Ni2Bi [I4/mmm] by r²SCAN+rVV10 -> formation energy 0.27 eV per atom
C2/m NbTe2(20-1) on Cmc21 Ge2ON2(110) by r²SCAN+rVV10 (remark: this method failed a lab check: work of separation) -> ideal work of separation 0.49 J/m^2
Ba5Sc6O14 [Cmc21] by r2SCAN (remark: signs depend on the cell's orientation) -> linear electro-optic coefficient r42 2.08 pm/V, linear electro-optic coefficient r13 -1.40 pm/V, linear electro-optic coefficient r51 -0.88 pm/V, linear electro-optic coefficient r23 0.80 pm/V, linear electro-optic coefficient r33 -0.40 pm/V
Tl5GaI6 [C2/m] by r²SCAN+rVV10 -> formation energy -0.63 eV per atom
Sr6RhPt2 [P-31m] by r2SCAN (remark: metallic, and in good metals electrons carry most of the heat) -> B/G ratio 2.24, longitudinal acoustic velocity 3.12 km/s, S-wave velocity VS 1.65 km/s, average sound velocity 1.84 km/s, characteristic Debye temperature Θ 165 K, amorphous limit of the lattice thermal conductivity 0.32 W m-1 K-1
α-V2O5 [Pmmn], Ti on V's site by HSE06 -> double donor level (2+/1+) above Ev 1.38 eV, double donor level (2+/1+) below Ec 1.89 eV, transition level (1+/1-) above Ev 1.66 eV, transition level (1+/1-) below Ec 1.61 eV
Pb5STe2Se2 [Imm2], +1.5% uniaxial strain along [010], other dimensions held by HSE06 -> mean nearest-neighbor separation 3.074 Å, shortest Pb–neighbor distance in the first coordination shell 3.007 Å, maximum first-shell Pb–neighbour separation r_max 3.253 Å
Pnma Sb2S3(101) on Fd-3m Si(100), fit 4 by r²SCAN+rVV10 with HSE06 band edges -> valence band lineup (Sb2S3 measured from Si) -0.466 eV, conduction band lineup (Sb2S3 measured from Si) 0.203 eV
Co5SiP2 [P1] by r²SCAN+rVV10 (remark: the magnetic order is undecided) -> maximum magnetic moment on an individual atom 0.74 μ_B, magnetization 0.06 T, absolute spin polarisation at the Fermi level 2 %, ferromagnetic stabilization energy relative to the lowest competing magnetic order 1 meV per magnetic atom
ScHf3Ru4 [Pmmm] by r2SCAN -> ħω_p (intraband, unscreened) 5.02 eV, smallest principal Drude plasma energy ħω_p 4.78 eV, lowest-energy plasmon 12.62 eV, opaque-surface solar absorptance α_sol 48 %, visible light transmission (VLT) through a 10 nm film 23 %, spectral width of the indefinite-permittivity range 0.00 eV
ThCo2Ni3 [Cmmm], (100) surface by r2SCAN -> E_vac − EF 3.77 eV
LaCuSnSe3 [P21/m] by r²SCAN+rVV10 -> VBM-referenced center of mass of the occupied Sn 5s partial DOS -5.62 eV, Sn 5p electron count per atom (filled states) 1.6, Se 4p electron count per atom (filled states) 4.6, VBM-referenced center of mass of the occupied Se 4p partial DOS -2.97 eV